First-principles data

Compound; Space group; Method; Reflectance (450 nm) [%]; Reflectance (550 nm) [%]; Reflectance (633 nm) [%]; Reflectance (650 nm) [%]
Ca1 Ni2 Sb1; R3̄m, no. 166; DFT (r2SCAN); 45; 40; 42; 43
SrNiCuSi; P-3m1; DFT (r2SCAN); 42; 54; 58; 58